DFT results

crystal & functional & surface energy per unit area [J/m^2] & chemical potential at which the surface clears [eV] & average of the surface stress [N/m] & separation from the nearest phase boundary [eV] & E_segr [eV] \\
\hline
bismuth in silicon (001) under chlorine at Δμ = −0.42 eV & r2SCAN & 0.829 & -0.998 & 0.336 & 0.58 & -2.27 \\